Computed values

tetragonal Ta2Fe4ZnSn [P4/mmm]; r²SCAN+rVV10; average volume per atom: 14.0 A^3/atom
SrPd2Al2 [I4/mmm]; DFT (r2SCAN); average volume per atom: 20.2 A^3/atom